{"compound": "BaInPb", "space_group": "Pnma", "method": "r2SCAN", "unit cell volume (Z = 4) [Å³]": 420.6}
{"compound": "Zr2PaLi3S6", "space_group": "C2/m, No. 12", "method": "r2SCAN", "unit cell volume [Å³]": 446.9, "number of atoms in the cell": 24}